Computed values

1. orthorhombic CaVO3 [Pnma]: r²SCAN+U nearest neighbours (V–O) 1.85 Å, nearest neighbours (Ca–O) 2.33 Å
2. rhombohedral Ag₃K₂CsP₂ [R-3m, #166]: r²SCAN+rVV10 distance to the next valence band 0.00 eV
3. MgCoNi [Cmcm]: DFT-r2SCAN bulk modulus 124 GPa
4. trigonal TiHfOS [P-3m1, #164]: DFT-PBEsol lowest optical phonon at the zone centre (negative if imaginary) 70.64 cm⁻¹
5. Ca2VPt3Si4 [P-4m2]: DFT-r2SCAN (remark: metallic, and in good metals electrons carry most of the heat) bulk over shear modulus 2.70, longitudinal sound speed 4.93 km/s, transverse sound speed 2.45 km/s, mean sound speed 2.75 km/s, Debye temperature 316 K, minimum lattice thermal conductivity 0.81 W/(m K)
6. hexagonal Pt₅Ca [P6/mmm, #191]: DFT-r2SCAN resistivity at 300 K 17.0 μΩ cm
7. perovskite barium zirconium sulfide [Pnma, #62]: rVV10 energy of formation -1.96 eV per atom
8. Ti3VC2Sb2 [P3m1], (11-20) surface, 4.8 Å film: DFT-HSE06 calculated band gap 0.00 eV
9. tetragonal NbP₂S₈ [P-4n2, #118]: DFT-r2SCAN (remark: without LO-TO splitting) top optical phonon 651 cm⁻¹
10. rhombohedral silver chromium diselenide [R3m, #160]: r²SCAN+rVV10 energy of formation -0.57 eV per atom
11. Na3Ca2OsO6 [C2/m]: r²SCAN shifted to the HSE06 gap onset of direct absorption at 1 per μm 3.09 eV, calculated onset above band gap 0.15 eV, onset of direct absorption at 10 per μm 3.18 eV, direct absorption at 589 nm 0.00 per μm, efficiency of an ideal solar cell 0.5 μm thick by direct absorption 2.3 %
12. crystalline Os3Ni on amorphous HfO2 with 2 O/nm² between them: r²SCAN with HSE06 band edges (remark: a learned potential made the glass; doubtful) hole barrier 2.945 eV